Computed values

Task: estimate the HSE06 result for InBa2O3Br (space group P4/nmm).
Answer: high-frequency dielectric constant 3.82, index of refraction (n) 1.95, optical anisotropy Δn 0.006, reflectivity below the band gap 0.104 and electronic part of the polarisability (αel) 16.4 Å³ per formula unit

Q: What does LDA give for lead chloride phosphate (space group P6_3/m)?
A: The high-frequency dielectric constant is 4.58.

Q: What does r2SCAN give for GaInCu2S4 (space group I-42m)?
A: The high-frequency dielectric constant is 7.91, the ionic dielectric constant is 2.81, the index of refraction (n) is 2.81, the optical anisotropy Δn is 0.065, the reflectivity below the band gap is 0.226 and the electronic part of the polarisability (αel) is 26.4 Å³ per formula unit.

Q: What does HSE06 give for lutetium dititanate (space group C2/m)?
A: The high-frequency dielectric constant is 3.72, the index of refraction (n) is 1.93, the optical anisotropy Δn is 0.069, the reflectivity below the band gap is 0.100 and the electronic part of the polarisability (αel) is 17.7 Å³ per formula unit.